Calculated properties

[HSE06+SOC] Ag2In2Te3Se [C2]: undoped Seebeck coefficient at 600 K in the density-of-states scattering model = -667 μV K⁻¹, undoped Seebeck coefficient at 900 K in the density-of-states scattering model = -442 μV K⁻¹
[r2SCAN+rVV10] AuBi2Se [R-3m]: unscreened Drude plasma energy = 8.06 eV, lowest bare plasma energy over all polarisations = 7.73 eV, position of the lowest plasmon resonance = 10.86 eV, Q_LSP (−ε′/ε″) at 633 nm = 0.48, solar absorptance at zero transmittance = 21 %, T_lum (film thickness 10 nm) = 14 %
[r2SCAN+U] CoSn(SO4)2 [P-1] (remark: has imaginary modes): frequency of the most unstable phonon mode = -74 1/cm, largest phonon frequency in the Brillouin zone = 1247 1/cm, highest Γ-point LO phonon wavenumber = 1247 1/cm
[r²SCAN] Al2TeO6 [Pnnm]: energy spacing of the two uppermost valence bands = 0.35 eV
[r²SCAN] Na2ThPbSeS3 [Pm]: average distance from the Na site to its 6 nearest neighbors = 3.009 angstrom
[rVV10] Ge2BiInTe5 [P3m1], indium-site gallium, 1 of 4 replaced: DOS within ~0.4 eV of EF = 0.330 states/eV per atom
[r2SCAN+rVV10 with HSE06 band edges] CaO(100)/Bi2TeO6(010) heterojunction: VBM of the film relative to the substrate = -0.0519 eV, CBM of the film relative to the substrate = 2.29 eV
[DD-RSH-CAM] CdIn2GeAs4 [I-42m], indium-site tin: (+/0) defect level above the top of the valence band = 0.54 eV, (+/0) defect level below the bottom of the conduction band = 0.00 eV
[LDA] Ga4N3P [Cm]: V/N = 13.4 A^3/atom
[GLLB-SC] InAl3P4 [Amm2], on the lattice of InAl3As4: calculated minimum direct band gap = 2.679 eV
[r2SCAN+rVV10] AuSn(10-11) on top of MgO(100): shortest interatomic distance across the interface = 2.43 angstrom
[r2SCAN with HSE06 band edges] La3InO6 [Cmc2_1], interstitial lanthanum (remark: further charges may be stable): full width at half maximum of the emission band at 300 K for hole capture at charge +1 = 0.62 eV
[r²SCAN] NbPdAu [Pnma]: unscreened plasma frequency = 4.89 eV, Fermi-surface rms average of vF = 5.46 ×10⁵ m/s, electrical resistivity times electron MFP = 12.0 ×10⁻¹⁶ Ω m², lowest plasma frequency ωp = 3.16 eV, ωp,max = 6.33 eV, ρ × λ (best axis) = 7.87 ×10⁻¹⁶ Ω m²
[r²SCAN] Ca2AuN [Cmcm]: density of states at the Fermi level = 0.076 per eV per atom
[r2SCAN+rVV10] amorphous Ga71Mg29 oxide (remark: a learned potential made the glass; this method failed its lab check; its conductivities tend to be low): κAF at 600 K = 1.13 W/m-K
[r²SCAN] LaPd8In2 [C2/m]: mean Bader basin volume V_Bader of La = 18.1 Å3, mean Bader basin volume V_Bader of Pd = 17.6 Å3, mean Bader basin volume V_Bader of In = 15.4 Å3
[vdW-DF2] black P [Cmce]: Hill-averaged shear modulus GH = 14.20 GPa, isotropic Young's modulus in the Voigt–Reuss–Hill (VRH) scheme = 36.37 GPa, ν (Hill average) = 0.280; vs expt.: Young's modulus 46 GPa (black phosphorus, suspended few-layer flakes 4-30 nm thick, in high vacuum, AFM nanoindentation); P (white, I-43m): shear modulus 1.77 GPa, Poisson's ratio 0.335
[r2SCAN+rVV10] orthorhombic BaTiO3(010) on top of Bi2O2Se(103): W_sep = 1.18 J/m^2, shortest interatomic distance across the interface = 1.85 angstrom, interface dipole potential = -0.146 eV
[GGA-PBEsol] Ga2Al3As3Sb2 [Imm2] (remark: doubtful): average ε∞ = 12.63, mean long-wavelength refractive index = 3.554
[r²SCAN] Zr2Nb4Au3C3 [C2/c]: Fermi-level DOS projected onto Zr 4d orbitals (per eV per Zr atom) = 0.67, Fermi-level DOS projected onto Nb 4d orbitals (per eV per Nb atom) = 0.91, Fermi-level DOS projected onto Au 5d orbitals (per eV per Au atom) = 0.13, Fermi-level DOS projected onto C 2p orbitals (per eV per C atom) = 0.12
[r²SCAN] Ag3Mn3TiS8 [R-3m]: silver 4d occupation number per atom = 9.8, normalized first moment of the occupied Ag 4d projected density of states about EF = -3.77 eV, manganese 3d occupation number per atom = 5.2, normalized first moment of the occupied Mn 3d projected density of states about EF = -3.45 eV, titanium 3d occupation number per atom = 2.5, normalized first moment of the occupied Ti 3d projected density of states about EF = -3.44 eV
[HSE] Y4Hf3Si3O18 [Cm] (remark: doubtful): harmonic mean of the directional hole effective masses = 1.590 m0
[r²SCAN] ScCoNiGa [F-43m]: formation energy from the elements = -0.49 eV atom⁻¹
[r²SCAN] Zr15WO9N16 [P1]: formation energy from the elements = -2.34 eV atom⁻¹